Crystal  Symmetry  Functional  Remark  Result
Pd2Cu2AgAu2  C2/m  DFT (r2SCAN)  -  elastic modulus c<sub>44</sub> 63.5 GPa; elastic modulus c<sub>55</sub> 40.2 GPa; elastic modulus c<sub>66</sub> 43.8 GPa; elastic modulus c<sub>15</sub> -17.5 GPa; elastic modulus c<sub>25</sub> -8.4 GPa; elastic modulus c<sub>35</sub> 30.7 GPa
HfMn<sub>3</sub>Ba<sub>4</sub>O<sub>12</sub>  R-3m, #166  r²SCAN+U  -  elastic modulus c<sub>11</sub> 246 GPa; elastic modulus c<sub>12</sub> 78.0 GPa; elastic modulus c<sub>13</sub> 71.1 GPa; elastic modulus c<sub>33</sub> 287 GPa; elastic modulus c<sub>44</sub> 47.2 GPa; elastic modulus c<sub>14</sub> -0.4 GPa
InZn<sub>2</sub>Y  Pmma, #51  DFT (r2SCAN)  elastically unstable  elastic modulus c<sub>44</sub> 34.7 GPa; elastic modulus c<sub>55</sub> -11.2 GPa; elastic modulus c<sub>66</sub> 51.6 GPa
Cu<sub>3</sub>TeS  P2<sub>1</sub>/m, #11  r²SCAN+rVV10  -  elastic modulus c<sub>46</sub> 1.0 GPa